r2SCAN meta-GGA run on MgRh₂In in P4/mmm finished: unit cell volume = 62.36 Å³, number of formula units Z = 1
r2SCAN meta-GGA run on HfTi₂Pt₄P₄ in I4̄2m finished: unit cell volume (Z = 2) = 398.6 Å³
PET-MAD-S 1.6 (machine-learned potential) run on ordered InAs₀.₆₂₅Sb₀.₃₇₅ in Pm finished: unit cell volume = 492.3 Å³, number of atoms in the cell = 16
r2SCAN+rVV10 run on MoPt₃P₅ in Pca2₁ finished: unit cell volume = 1114 Å³, number of formula units Z = 8, volume per atom = 15.47 Å³
r2SCAN meta-GGA run on SrMgTiO₄ in Cmc2₁ finished: unit cell volume = 320.9 Å³, number of formula units Z = 4, volume per atom = 11.46 Å³
Stillinger-Weber (force field) run on Zn4S2SeTe in I-42m finished: unit cell volume (16 atoms) = 365.3 Å³
r2SCAN+rVV10 run on As2SO6 in P21212 finished: unit cell volume = 251.1 Å³, number of formula units Z = 2
HISS run on thortveitite-type Co₂P₂O₇ finished: unit cell volume = 236.8 Å³, number of atoms in the cell = 22
r2SCAN meta-GGA run on CuCoGeS₄ in Imma finished: unit cell volume (28 atoms) = 457.5 Å³
r2SCAN meta-GGA run on Cm₂NiRu₃ in R3̄m finished: unit cell volume (hexagonal axes) = 311.9 Å³, number of atoms in the cell = 18, volume per atom = 17.33 Å³
r2SCAN+rVV10 run on BC₉N₂ in Pm finished: unit cell volume (Z = 2) = 216.7 Å³
r2SCAN meta-GGA run on AlPO4·H2O in P1 finished: unit cell volume (Z = 1) = 98.55 Å³
r2SCAN meta-GGA run on VCr2C2 in Cmcm finished: unit cell volume (20 atoms) = 192.4 Å³, volume per atom = 9.620 Å³
r2SCAN meta-GGA run on Ca₃ZrSn₂O₉ in Cmmm finished: unit cell volume = 400.8 Å³, number of atoms in the cell = 30
DFT (PBE) run on InGa₂Sb₂As in Imm2 finished: unit cell volume (Z = 2) = 356.7 Å³
r2SCAN meta-GGA run on LiCuFe2S4 in Pc finished: unit cell volume = 301.6 Å³, number of atoms in the cell = 16, volume per atom = 18.85 Å³